Computed values

According to r²SCAN+U, Cu2MnO4 (copper manganese oxide) in Fdd2, no. 43 has a Néel transition temperature of 54 K, a mean-field ordering temperature of 84 K, a Curie–Weiss θ of -52 K, a magnon band width of 47 meV, a fastest spin-wave speed of 4.1 km/s and a minimum spin-wave velocity of 2.9 km/s.
At the SCAN level, the Sc-Ni-Cd compound ScNi4Cd in F-43m, no. 216 (using the ScNi4Zn cell parameters) shows a calculated energy band gap of 0.00 eV.
At the DFT-r2SCAN level, the Ni-Cu compound NiCu3 in C2/m, no. 12 shows a shortest Cu–Cu bond length of 2.49 Å and a Ni–Cu nearest-neighbor distance of 2.49 Å.
At the DFT-r2SCAN level, Sr6CdSn(BO3)6 in R-3, no. 148 shows a single-crystal elastic constant C11 of 125 GPa, a single-crystal elastic constant C12 of 44.1 GPa, a single-crystal elastic constant C13 of 66.5 GPa, a single-crystal elastic constant C33 of 190 GPa, a single-crystal elastic constant C44 of 47.8 GPa and a single-crystal elastic constant C14 of -0.4 GPa.
At the DFT-PBEsol level, Ag2BeGeSe4 in I-4 (carriers: holes, per-atom: 0.1) shows a superconducting transition temperature at a doping of 0.1 holes per atom of 0.3 K, a superconducting Tc from an anisotropic calculation at a hole concentration of 0.1 per atom of 0.4 K, a λ at 0.1 holes/atom of 0.38 and an Allen–Dynes logarithmic average frequency (0.1 holes/atom) of 9.9 meV.
According to DFT-r2SCAN, the Ba-Sr-Ca-Au compound BaSr2CaAu in P4/mmm, no. 123 has a bulk modulus B of 20 GPa.
According to HSE06+SOC, Ba4O3 (barium oxide) in P-43m, no. 215 has an intrinsic thermopower at 300 K with a scattering rate proportional to the density of states of -96 μV/K, an intrinsic thermopower at 600 K with a scattering rate proportional to the density of states of -76 μV/K and an intrinsic thermopower at 900 K with a scattering rate proportional to the density of states of -59 μV/K.
At the DFT-r2SCAN level, the (102) surface of Ag13Ga5 in Pm shows a γ_surf of 0.93 J/m2.